Compound	Space group	Functional	Result	experiment
AlB2-type ScB2	-	DFT-r2SCAN	largest phonon frequency in the Brillouin zone 799 cm⁻¹; centroid of the phonon DOS 488 cm⁻¹; Debye temperature from the mean phonon frequency 937 K; largest frequency gap in the phonon band structure 0 cm⁻¹; phonon zero-point energy E_ZP 90.8 meV/atom; isochoric specific heat capacity (298 K) 0.720 J g⁻¹ K⁻¹	Debye temperature 550 K (calorimetric, low temperature, acoustic modes only convention, low-temperature heat capacity)
Sr2SiSe4	Ama2, #40	r2SCAN+rVV10	largest phonon frequency in the Brillouin zone 435 cm⁻¹; ω_LO,max at Γ 435 cm⁻¹; centroid of the phonon DOS 160 cm⁻¹; Debye temperature from the mean phonon frequency 307 K; largest frequency gap in the phonon band structure 175 cm⁻¹; phonon zero-point energy E_ZP 29.8 meV/atom	-
chalcopyrite GaAlAs2	-	DFT-r2SCAN	largest phonon frequency in the Brillouin zone 377 cm⁻¹; ω_LO,max at Γ 377 cm⁻¹; centroid of the phonon DOS 211 cm⁻¹; Debye temperature from the mean phonon frequency 405 K; largest frequency gap in the phonon band structure 71 cm⁻¹; phonon zero-point energy E_ZP 39.2 meV/atom	-
Ca4Sn3GeN8	R-3m, #166	DFT-r2SCAN	largest phonon frequency in the Brillouin zone 637 cm⁻¹; ω_LO,max at Γ 637 cm⁻¹; centroid of the phonon DOS 332 cm⁻¹; Debye temperature from the mean phonon frequency 637 K; largest frequency gap in the phonon band structure 0 cm⁻¹; phonon zero-point energy E_ZP 61.8 meV/atom	-
La2NiSnO6	P2_1/c, #14	r2SCAN+U	largest phonon frequency in the Brillouin zone 649 cm⁻¹; centroid of the phonon DOS 304 cm⁻¹; Debye temperature from the mean phonon frequency 583 K; largest frequency gap in the phonon band structure 29 cm⁻¹; phonon zero-point energy E_ZP 56.6 meV/atom; isochoric specific heat capacity (298 K) 0.369 J g⁻¹ K⁻¹	-
SrFeTeO6	C2	r2SCAN+U	largest phonon frequency in the Brillouin zone 726 cm⁻¹; ω_LO,max at Γ 725 cm⁻¹; centroid of the phonon DOS 368 cm⁻¹; Debye temperature from the mean phonon frequency 705 K; largest frequency gap in the phonon band structure 23 cm⁻¹; phonon zero-point energy E_ZP 68.4 meV/atom	-
WMo3Se4S4	P3m1, #156	r2SCAN+rVV10	largest phonon frequency in the Brillouin zone 462 cm⁻¹; centroid of the phonon DOS 245 cm⁻¹; Debye temperature from the mean phonon frequency 469 K; largest frequency gap in the phonon band structure 0 cm⁻¹; phonon zero-point energy E_ZP 45.5 meV/atom; isochoric specific heat capacity (298 K) 0.287 J g⁻¹ K⁻¹	-
Ba3Fe2TeO9	P63mc	r2SCAN+U	largest phonon frequency in the Brillouin zone 742 cm⁻¹; centroid of the phonon DOS 306 cm⁻¹; Debye temperature from the mean phonon frequency 587 K; largest frequency gap in the phonon band structure 37 cm⁻¹; phonon zero-point energy E_ZP 56.9 meV/atom; isochoric specific heat capacity (298 K) 0.381 J g⁻¹ K⁻¹	-
Sr2Zr3O8	C2/m, #12	DFT-r2SCAN	largest phonon frequency in the Brillouin zone 673 cm⁻¹; ω_LO,max at Γ 669 cm⁻¹; centroid of the phonon DOS 329 cm⁻¹; Debye temperature from the mean phonon frequency 631 K; largest frequency gap in the phonon band structure 0 cm⁻¹; phonon zero-point energy E_ZP 61.2 meV/atom	-
SrP	P-62m	r2SCAN+rVV10	largest phonon frequency in the Brillouin zone 432 cm⁻¹; centroid of the phonon DOS 174 cm⁻¹; Debye temperature from the mean phonon frequency 333 K; largest frequency gap in the phonon band structure 92 cm⁻¹; phonon zero-point energy E_ZP 32.3 meV/atom; isochoric specific heat capacity (298 K) 0.393 J g⁻¹ K⁻¹	-
LaSeF	Pnma, #62	r2SCAN+rVV10	largest phonon frequency in the Brillouin zone 392 cm⁻¹; centroid of the phonon DOS 163 cm⁻¹; Debye temperature from the mean phonon frequency 312 K; largest frequency gap in the phonon band structure 13 cm⁻¹; phonon zero-point energy E_ZP 30.3 meV/atom; isochoric specific heat capacity (298 K) 0.296 J g⁻¹ K⁻¹	-
MnInMoF6	P-31c, #163	r2SCAN+U	largest phonon frequency in the Brillouin zone 498 cm⁻¹; ω_LO,max at Γ 496 cm⁻¹; centroid of the phonon DOS 227 cm⁻¹; Debye temperature from the mean phonon frequency 436 K; largest frequency gap in the phonon band structure 24 cm⁻¹; phonon zero-point energy E_ZP 42.2 meV/atom	-